compound; space group; theory; result
Sm2Co2In; Pbam; PBE; cell volume (Z = 2) 210.5 Å³
MoSSe; P-6m2; PBE+D3(BJ); "unit-cell volume 110.7 Å³; number of atoms in the cell 6; volume per atom 18.44 Å³"